Computed values

At the r²SCAN level, La2OSeF2 (R-3m) shows a cell volume (hexagonal axes, 36 atoms) of 667.0 Å³ and a volume per atom of 18.53 Å³.